DFT results

| crystal | space group | method | remark | p type limit above valence band [eV] | n type limit below conduction band [eV] |
|---|---|---|---|---|---|
| SrSc₂O₄ | Pnma, #62 | r2SCAN with HSE06 band edges | - | 0.59 | 0.08 |
| WS₂ | P6̄m2, #187 | r2SCAN+rVV10 with HSE06 band edges | - | -2.97 | -0.74 |
| rock-salt MgSe | Fm-3m | r2SCAN with HSE06 band edges | - | -0.13 | -0.33 |
| K₂LiInAs₂ | Cmce, #64 | r2SCAN+rVV10 with HSE06 band edges | - | -0.27 | -0.07 |
| Y₃AlO₆ | Cmc2₁, #36 | r2SCAN with HSE06 band edges | only lower bounds | 0.90 | 0.52 |